First-principles data

DFT-r2SCAN gives the (116) surface of Pt4Cu3Sb in I4/mmm a surface energy of 1.35 J/m^2.
r2SCAN+rVV10 predicts that a HfSe<sub>2</sub>S(0 0 1) slab in P2<sub>1</sub>/m has a surface energy of 0.18 J/m^2.